Calculated properties

## Cs$_3$MgH$_5$ in I4/mcm
DFT-r2SCAN results
hole Frohlich coupling: 3.40
hole polaron binding: 225 meV
hole polaron mass: 1.8 m_e
mean longitudinal polar phonon: 63 meV

## bcc Li(100)/cubic LaS(100) stack
r2SCAN+rVV10 results
work of separation: 0.784 J/m²
shortest distance across: 2.34 Å
contact potential: 1.04 eV

## Sr2NdBiO6 in P21/c
r2SCAN shifted to the HSE06 gap results
remark: 4f levels left out
onset of direct absorption at 1 per μm: 4.08 eV
theoretical onset above band gap: 0.48 eV
onset of direct absorption at 10 per μm: 4.33 eV
direct absorption at 589 nm: 0.00 per μm
efficiency of an ideal solar cell 0.5 μm thick by direct absorption: 0.0 %

## Sc$_4$PdZnAl$_2$ in R-3m
DFT-r2SCAN results
states at the Fermi level per eV per atom of its element (Sc 3d): 0.63
states at the Fermi level per eV per atom of its element (Pd 4d): 0.29
states at the Fermi level per eV per atom of its element (Zn 3d): 0.011
states at the Fermi level per eV per atom of its element (Al 3p): 0.24

## P-31c Ti3O(0001) on R-3m GeSb2Te4(0001)
r2SCAN+rVV10 results
shortest distance across: 2.67 Å

## delafossite CuGaO2 in R-3m
DFT-r2SCAN results
electronic permittivity by r2SCAN: 5.47

## CuAuGa$_2$S$_4$ in I-4, in the CuAuAl$_2$S$_4$ lattice
r2SCAN+rVV10 results
theoretical smallest direct gap: 0.854 eV

## Ra2MgRuO6 in Fm-3m
DFT-r2SCAN results
electrons per atom (filled shells, Ru 4d): 5.5
band centre from the Fermi level (filled shells, Ru 4d): -4.65 eV
electrons per atom (filled shells, O 2p): 5.1
band centre from the Fermi level (filled shells, O 2p): -2.61 eV

## Lu$_2$CuAl$_3$ in Cm
DFT-PBEsol results
density of states within about 0.2 eV of the Fermi level: 0.619 states/eV per atom
shear modulus (Hill average): 53.57 GPa
Young's modulus (Hill average): 133.7 GPa
Drude plasma energy (mean over directions): 3.880 eV
resistivity times mean free path, ρλ (mean over directions): 14.23 10⁻¹⁶ Ω m²
Poisson's ratio (Hill average): 0.248

## orthorhombic LaYO$_3$ (100), outermost layer 2 O, subsurface LaO, from the bulk band edges
DFT-r2SCAN results
surface ionization energy: 5.7 eV

## Ga$_2$As$_2$H$_2$ICl in P3m1
DFT-r2SCAN results
theoretical Kane energy of the transition across the least direct gap: 1.20 eV

## AgGaCl$_4$ in I-4
DFT-r2SCAN results
remark: without LO-TO splitting
highest zone-center phonon frequency: 364 cm⁻¹